vanadium cobalt carbide (V$_{4}$Co$_{2}$C) in Fd$\bar{3}$m, #227
functional: r²SCAN
net magnetization: 0.55 Bohr magnetons per atom

Ta-W-Os compound Ta$_{2}$WOs in Fm$\bar{3}$m, #225
functional: r²SCAN
net magnetization: 0.00 Bohr magnetons per atom